Calculated properties

Compound, Symmetry, Functional, Undoped electrical conductivity over relaxation time at 900 K [×10¹⁸ per Ω m s]
TlErS2, R-3m, r2SCAN with spin–orbit coupling, 0.00065